First-principles data

formula & space group & system & theory & remark & result & experiment \\
\hline
Ag2F3 & R-3c & - & HSE06 & - & theoretical energy gap for one spin direction 3.54 eV & - \\
cubic strontium hafnate & - & holes & r²SCAN+SOC & - & max. power factor/τ (T = 300 K) 34 ×10¹⁰ W/(m K² s); max. power factor/τ (T = 600 K) 72 ×10¹⁰ W/(m K² s); max. power factor/τ (T = 900 K) 100 ×10¹⁰ W/(m K² s) & - \\
Ba2FeO6Sn & Fm-3m & - & r²SCAN+U & - & Ba-site Vzz 0.00 ×10²¹ V/m²; Fe-site Vzz 0.00 ×10²¹ V/m²; Sn-site Vzz 0.00 ×10²¹ V/m²; O-site Vzz 12.6 ×10²¹ V/m²; asymmetry parameter of the electric field gradient at O 0.00; unsigned quadrupole coupling constant (QCC) of O 7.77 MHz & - \\
Ba2GaZn & R3m & - & r²SCAN+rVV10 & - & barium 5p occupation number per atom 6.0; occupied Ba 5p band center relative to the Fermi level -14.35 eV; zinc 3d occupation number per atom 10; occupied Zn 3d band center relative to the Fermi level -7.38 eV; gallium 4s occupation number per atom 1.7; occupied Ga 4s band center relative to the Fermi level -5.94 eV & - \\
Fe3Ga & Immm & -1% uniaxial strain along [010] & PET-OMat-S (machine-learned potential) & doubtful: it relaxed to a cell whose proportions differ from the given one's by over 8% & frequency of the lowest Γ-point optical mode (negative values denote imaginary frequencies) 159.7 1/cm & - \\
Bi2MnGeS6 & R3 & - & HSE06 & - & theoretical band gap 1.21 eV & - \\
Ge2Ir3Sn2 & C2/m & - & r²SCAN & - & absorptive part of the interband relative permittivity at 0.5 eV 64; absorptive part of the interband relative permittivity at 0.75 eV 42; absorptive part of the interband relative permittivity at 1 eV 29; absorptive part of the interband relative permittivity at 1.25 eV 24; absorptive part of the interband relative permittivity at 1.5 eV 21; absorptive part of the interband relative permittivity at 2 eV 15 & - \\
BPt2Sc (0001) surface & P6_222 & - & r²SCAN & - & specific surface energy 1.95 J/m2 & - \\
tri-α-PbO2-type zinc tantalate & - & Al on the Zn site & r²SCAN with HSE06 band edges & further charges may be stable & unpaired-spin count for q = +1 0.00; unpaired-spin count for q = 0 1 & - \\
CdK2O10Se2 & P-1 & - & HSE06 & - & maximum absolute local magnetic moment on O (atomic-sphere integration) 0.56 μB & - \\
Cs2TiCl6 & Fm-3m & - & r²SCAN+rVV10 & - & vibrational free energy at 50 K 27 meV atom⁻¹; vibrational free energy at 100 K 21 meV atom⁻¹; vibrational free energy at 200 K -4 meV atom⁻¹; vibrational free energy at 298 K -39 meV atom⁻¹; vibrational free energy at 600 K -191 meV atom⁻¹; vibrational free energy at 1000 K -452 meV atom⁻¹ & - \\
AlVO4-type aluminum phosphate & P-1 & - & r²SCAN & - & energy above the convex hull 39 meV atom⁻¹; cohesion energy 5.88 eV per atom; crystal density 3.30 g/cc & AlPO4 (phase not stated): density 2.6 g/cm³ (298 K) \\